First-principles data

compound	space group	theory	result
Ta₅Ni₄As₄	I4/m	r2SCAN	elastic tensor component C16 -1.2 GPa
La₃Sn₄	Cmcm	r2SCAN	elastic tensor component C11 89.0 GPa; elastic tensor component C12 39.3 GPa; elastic tensor component C13 39.9 GPa; elastic tensor component C22 106 GPa; elastic tensor component C23 32.3 GPa; elastic tensor component C33 93.3 GPa
Hf₃SnO₈	P2	r2SCAN	elastic tensor component C44 62.9 GPa; elastic tensor component C55 109 GPa; elastic tensor component C66 110 GPa; elastic tensor component C15 -2.4 GPa; elastic tensor component C25 -13.6 GPa; elastic tensor component C35 -3.7 GPa
ZrAu₃Al₂	P6₃/mmc	r2SCAN	elastic tensor component C11 223 GPa; elastic tensor component C12 140 GPa; elastic tensor component C13 99.1 GPa; elastic tensor component C33 178 GPa; elastic tensor component C44 36.9 GPa
TiCuZnIn	Pmmm	r2SCAN	elastic tensor component C44 68.2 GPa; elastic tensor component C55 73.1 GPa; elastic tensor component C66 76.0 GPa
C₄H₁₄MgN₂O₁₀P₂	P2₁	r²SCAN+rVV10	elastic tensor component C46 -2.8 GPa
Hf₂CoIr	P4/mmm	r2SCAN	elastic tensor component C11 199 GPa; elastic tensor component C12 200 GPa; elastic tensor component C13 141 GPa; elastic tensor component C33 288 GPa; elastic tensor component C44 87.4 GPa; elastic tensor component C66 84.8 GPa
K2TiSi6O15	P-1	r2SCAN	elastic tensor component C45 2.5 GPa; elastic tensor component C46 -7.7 GPa; elastic tensor component C56 -3.0 GPa
Ca₂Zn₃Al	Cm	r2SCAN	elastic tensor component C46 7.1 GPa
CaLa₅Bi₆	C2/m	r²SCAN+rVV10	elastic tensor component C11 78.8 GPa; elastic tensor component C12 28.6 GPa; elastic tensor component C13 40.4 GPa; elastic tensor component C22 79.2 GPa; elastic tensor component C23 40.8 GPa; elastic tensor component C33 67.1 GPa
ScFe₂Si₂	Pbcm	r2SCAN	elastic tensor component C11 330 GPa; elastic tensor component C12 84.9 GPa; elastic tensor component C13 28.1 GPa; elastic tensor component C22 334 GPa; elastic tensor component C23 56.4 GPa; elastic tensor component C33 323 GPa
Ti₃VSb₂(PO₄)₆	R3	r²SCAN+U	elastic tensor component C15 0.9 GPa
Pd₂Cu₂Au₅	P-1	r2SCAN	elastic tensor component C45 -3.1 GPa; elastic tensor component C46 14.8 GPa; elastic tensor component C56 -0.2 GPa
Ag₆ZnSb	P4/mmm	r2SCAN	elastic tensor component C11 134 GPa; elastic tensor component C12 67.6 GPa; elastic tensor component C13 82.7 GPa; elastic tensor component C33 106 GPa; elastic tensor component C44 31.3 GPa; elastic tensor component C66 4.4 GPa
Li₂CuO₂	Immm	r2SCAN	elastic tensor component C44 21.3 GPa; elastic tensor component C55 72.7 GPa; elastic tensor component C66 39.0 GPa
Sr₂PdSn₂O₈	C2/m	r2SCAN	elastic tensor component C44 62.6 GPa; elastic tensor component C55 50.3 GPa; elastic tensor component C66 25.1 GPa; elastic tensor component C15 0.1 GPa; elastic tensor component C25 -9.1 GPa; elastic tensor component C35 -18.8 GPa